Task: estimate the HSE result for the tetragonal WNbLiO<sub>6</sub>(001) surface (P-42<sub>1</sub>m) (Li termination above 2 O, from the bulk band edges).
Answer: valence band maximum below the vacuum level 7.58 eV

Task: estimate the r²SCAN result for the orthorhombic InCa<sub>3</sub>P<sub>3</sub>(101) surface (Pnma) (Ca termination above Ca, P and P, from the bulk band edges).
Answer: valence band maximum below the vacuum level 2.83 eV

Q: What does HSE give for the (100) surface of UH8C14O6 (C2/m) (ending in O over 4 H, from the bulk band edges)?
A: The valence band maximum below the vacuum level is 6.76 eV.

Q: What does HISS give for the tetragonal Ga<sub>2</sub>In<sub>2</sub>BAs<sub>5</sub>(100) surface (I-4m2) (7.9 Å slab)?
A: The valence band maximum below the vacuum level is 5.10 eV.